r2SCAN gives Co6PbY12 in #204 a single-crystal elastic constant C11 of 103 GPa, a single-crystal elastic constant C12 of 30.8 GPa and a single-crystal elastic constant C44 of 33.9 GPa.
r2SCAN+rVV10 gives AuBa6N in #162 (remark: elastically unstable) a single-crystal elastic constant C11 of 21.4 GPa, a single-crystal elastic constant C12 of 5.7 GPa, a single-crystal elastic constant C13 of 6.1 GPa, a single-crystal elastic constant C33 of 31.2 GPa, a single-crystal elastic constant C44 of 0.4 GPa and a single-crystal elastic constant C15 of 3.0 GPa.
r2SCAN predicts that Al9Mn3Y in #12 has a single-crystal elastic constant C44 of 86.2 GPa, a single-crystal elastic constant C55 of 69.2 GPa, a single-crystal elastic constant C66 of 67.5 GPa, a single-crystal elastic constant C15 of 4.2 GPa, a single-crystal elastic constant C25 of -5.4 GPa and a single-crystal elastic constant C35 of -4.6 GPa.
r2SCAN predicts that Fe4AuAl5 in P4/mmm has a single-crystal elastic constant C11 of 183 GPa, a single-crystal elastic constant C12 of 83.6 GPa, a single-crystal elastic constant C13 of 93.1 GPa, a single-crystal elastic constant C33 of 212 GPa, a single-crystal elastic constant C44 of 98.4 GPa and a single-crystal elastic constant C66 of 130 GPa.